crystal	space group	method	remark	magnetic moment per formula unit [μB]
trigonal Hg2LiRbSb2	P-3m1	DFT (r2SCAN)	-	0.00
Ni14GaSb	P4/mmm	DFT (r2SCAN)	the magnetic order is undecided	7.86
monoclinic UAg2Rb2S4	C2/m	r2SCAN+rVV10	-	2.00
monoclinic KH2F6B	C2	DFT (PBE)	-	0.00
ScMn2F8	I-42m	PBE+U	another spin order may be lower	9.00
orthorhombic Cu2Ir4B3	Amm2	DFT (r2SCAN)	-	0.00
UMoO6	P-1	r2SCAN+rVV10	-	0.00
orthorhombic Al6Fe5	Immm	DFT (r2SCAN)	other calculations of this phase find no net moment	7.32
rhombohedral NaK3H4	R-3m	r2SCAN+rVV10	-	0.00
CaBePH	P3m1	hybrid DFT (HSE06)	-	0.00
orthorhombic VUN2	Pnma	DFT (r2SCAN)	the magnetic order is undecided	1.11
FeMnO2	C2/m	DFT (PBEsol)	-	0.00
cubic AuRa	Pm-3m	DFT (r2SCAN)	-	0.00
BaSn2O5	P212121	DFT (r2SCAN)	-	0.00
Ru2PdPt9	P4/mmm	DFT (r2SCAN)	-	0.00
cubic Mn2MoTi	Fm-3m	DFT (r2SCAN)	-	0.00
KHgF3	Pnma	DFT (r2SCAN)	-	0.00
Mn5Fe4O12	P-1	r2SCAN+U	-	3.00
tetragonal CoRh5	P4/mmm	WC	-	0.00
monoclinic Na3MnBO7P	P2_1/m	r2SCAN+U	-	0.00
tetragonal Ir2SnO7	P4_2/mmc	r2SCAN+rVV10	-	0.00
rhombohedral BiCaO3	R3	DFT (r2SCAN)	-	0.00
orthorhombic Zn2Ni3Ca	Cmmm	DFT (r2SCAN)	-	0.00
tetragonal HgCsCl	P4/nmm	hybrid DFT (HSE06)	-	0.00